Simulation summary

r2SCAN meta-GGA run on Sc2Ac2Ge2C (I4/mmm, #139) finished: energy above the convex hull = 0.0 meV/atom, crystal binding energy relative to isolated atoms = 5.26 eV per atom, DOS at the Fermi level = 0.07 per eV per atom, unrenormalized Sommerfeld coefficient γ0 = 1.19 mJ/(mol K²), ρ_calc = 6.75 g/cc, energy of formation including the spin-orbit interaction = -0.903 eV per atom
r²SCAN+rVV10 run on CuEu2Te4 (P-4m2, #115) finished: energy above the convex hull = 0.0 meV/atom, crystal binding energy relative to isolated atoms = 3.89 eV per atom, DOS at the Fermi level = 0.67 per eV per atom, unrenormalized Sommerfeld coefficient γ0 = 11.06 mJ/(mol K²), ρ_calc = 7.46 g/cc, energy of formation including the spin-orbit interaction = -1.183 eV per atom